| Compound | Space group | Case | Theory | Result |
|---|---|---|---|---|
| D8m V5Si3 | - | spin-orbit: if heavy | r2SCAN with the coupling to phonons | γ (r2SCAN, with SOC correction if any) 13.77 mJ/(mol K²) |
| monoclinic NiPtSi2 | P2_1/m, monoclinic | - | Eliashberg theory (on r2SCAN's linear response, with PBEsol's spin-orbit correction) | γ (r2SCAN, with SOC correction if any) 5.43 mJ/(mol K²); r2SCAN superconducting critical temperature from the anisotropic Eliashberg equations with any spin–orbit coupling (SOC) correction applied 0.6 K; electron-phonon coupling constant λ 0.429; Tc (iso. Eliashberg, r2SCAN, incl. any SOC correction) 0.6 K; r2SCAN London penetration depth λL in the clean limit, including any SOC correction 51 nm; clean-limit coherence length (r2SCAN, with any SOC correction) 908 nm |
| tetragonal In2Ga | I4/mcm, tetragonal | - | r2SCAN with the coupling to phonons | γ (r2SCAN, with SOC correction if any) 6.80 mJ/(mol K²) |
| tetragonal LaRh3P | I4mm, tetragonal | - | r2SCAN with the coupling to phonons | γ (r2SCAN, with SOC correction if any) 8.08 mJ/(mol K²) |
| Nb8Fe | Fmmm | - | r2SCAN with the coupling to phonons | γ (r2SCAN, with SOC correction if any) 35.77 mJ/(mol K²) |
| hexagonal ErNi6Si4 | P-6m2, hexagonal | - | r2SCAN with the coupling to phonons | γ (r2SCAN, with SOC correction if any) 17.58 mJ/(mol K²) |
| tetragonal Ba4LaO5 | I4, tetragonal | - | r2SCAN with the coupling to phonons | γ (r2SCAN, with SOC correction if any) 6.68 mJ/(mol K²) |
| Nb4MoGaAl2 | Fmmm | - | r2SCAN with the coupling to phonons | γ (r2SCAN, with SOC correction if any) 21.16 mJ/(mol K²) |
| ScCu2 | I4/mmm | - | r2SCAN with the coupling to phonons | γ (r2SCAN, with SOC correction if any) 3.23 mJ/(mol K²) |
| hexagonal ZrP | P6_3/mmc, hexagonal | - | r2SCAN with the coupling to phonons | γ (r2SCAN, with SOC correction if any) 1.92 mJ/(mol K²) |
| cubic Sc3AlB | Pm-3m, cubic | spin-orbit: if heavy | r2SCAN with the coupling to phonons | γ (r2SCAN, with SOC correction if any) 21.55 mJ/(mol K²) |
| trigonal Zr11Al7 | P-31m, trigonal | spin-orbit: if heavy | r2SCAN with the coupling to phonons | γ (r2SCAN, with SOC correction if any) 58.05 mJ/(mol K²) |
| monoclinic Sc3Se2S2 | C2/m, monoclinic | - | r2SCAN with the coupling to phonons | γ (r2SCAN, with SOC correction if any) 7.77 mJ/(mol K²) |
| Ni2B | I4/mcm | - | r2SCAN with the coupling to phonons | γ (r2SCAN, with SOC correction if any) 4.86 mJ/(mol K²) |